## Br3 Cs1 V1 in P63/mmc
r²SCAN+U+rVV10 results
volume of the unit cell (Z = 2): 309.7 Å³

## NbW2ZrSe8 in P3m1
PBE+D3(BJ) results
volume of the unit cell (Z = 1): 254.9 Å³
volume per atom: 21.24 Å³

## As1 Au1 Ga1 P1 in Pmm2
PBE results
volume of the unit cell (4 atoms): 91.66 Å³

## Nb1 O8 Ti2 Zr1 in C222
PBE results
volume of the unit cell (24 atoms): 308.9 Å³

## F3 K1 O2 Tl2 in R-3m
r²SCAN+rVV10 results
volume of the unit cell (hexagonal axes): 420.7 Å³
number of formula units Z: 3
volume per atom: 17.53 Å³

## Co1 Mn1 Ni1 Pd1 in Pmm2
SevenNet-l3i5 (machine-learned potential) results
remark: doubtful: it relaxed to a cell whose proportions differ from the given one's by over 8%
volume of the unit cell: 48.99 Å³
number of formula units Z: 1

## O5 Ta1 V1 in Pm
PET-OMAD-S (machine-learned potential) results
volume of the unit cell (7 atoms): 86.56 Å³
volume per atom: 12.37 Å³

## Ca1 H3 Rh1 in Pm-3m
r2SCAN results
volume of the unit cell: 48.05 Å³
number of atoms in the cell: 5

## TiTe2 in Fd-3m
LDA results
volume of the unit cell: 1252 Å³
number of formula units Z: 16

## AlN in Fm-3m
r²SCAN+D3(BJ) results
volume of the unit cell: 64.91 Å³
number of formula units Z: 4

## Cd1 Te3 Zn2 in P3m1
PBEsol results
volume of the unit cell (6 atoms): 180.1 Å³

## Cr2 Mo1 Ru1 in R-3m
PBEsol results
volume of the unit cell (hexagonal axes): 154.3 Å³
number of formula units Z: 3

## BaGe2Te5 in I-42d
r²SCAN+rVV10 results
volume of the unit cell (Z = 8): 2377 Å³

## Ca1 F6 Na1 Sc1 in P3
LDA results
volume of the unit cell: 94.91 Å³
number of atoms in the cell: 9
volume per atom: 10.55 Å³

## Eu1 Ge2 in I4/mmm
HSE12s results
volume of the unit cell: 171.4 Å³
number of formula units Z: 2

## Ba7LaIn4Ta4O24 in P-42m
r2SCAN results
volume of the unit cell (Z = 1): 570.4 Å³